1. hexagonal lithium phosphide (P63/mmc), +1.5% (11-20) biaxial strain: PET-OMat-S (machine-learned potential) strain energy 2.032 meV per atom, mean biaxial stress (tension positive) 1.434 GPa
2. antifluorite Rb2S (Fm-3m), +1.6% biaxial strain in the (001) plane: PBEsol Voigt–Reuss–Hill shear modulus 7.94 GPa, polycrystalline Young's modulus (Hill) 20.55 GPa, strain energy 1.053 meV per atom, mean biaxial stress (tension positive) 0.549 GPa, Poisson's ratio (Hill) 0.294
3. NaBa3SnSb (Pmn21): r2SCAN+rVV10 formation enthalpy -0.9 eV atom⁻¹
4. beta-gallium(II) sulfide, nanosheet, 1-layer: PET-OMat-S+D3(BJ) (machine-learned potential) cleavage energy E_cl 0.3 J/m^2
5. SnBa4I5 (C2/m): r2SCAN+rVV10 average volume per atom 42 Å³/atom
6. K3Cl2Br (P-6m2): PBEsol calculated band gap E_g 4.2 eV
7. ScB3N4 (P-43m): PBEsol electron band mass 0.50 m0
8. GeSb2STe3 (R3m), nanosheet, 1-layer: r2SCAN+rVV10 cleavage energy E_cl 0.3 J/m^2
9. Cs3As (I4/mcm): r2SCAN+rVV10 ρ 2.80 g/cm^3, cohesive energy 1.70 eV atom⁻¹
10. WRuSi (F-43m): PET-OMat-S (machine-learned potential) lowest zone-center optical phonon frequency (negative if imaginary) 212.0 cm^-1
11. C5H4 (C2/m): r2SCAN+rVV10 average volume per atom 6 Å³/atom
12. cubic nickel oxide: PBE formation enthalpy -0.6 eV atom⁻¹; vs expt.: formation enthalpy = -240 kJ/mol (cubic, 298 K)